Compound  Space group  Method  Magnetic moment [μB per atom]
CdGe6Te7  R3, No. 146  r2SCAN+rVV10  0.00